crystal; space group; theory; result
DyRu2Ge2; I4/mmm; r²SCAN; "colour CIELAB (L*) 72; colour CIELAB (a*) 1; colour CIELAB (b*) 4; colour CIELAB (C*) 4"
VMo6; R-3m; r²SCAN; "mean Bader charge (V) 0.76 e; mean Bader charge (Mo) -0.13 e"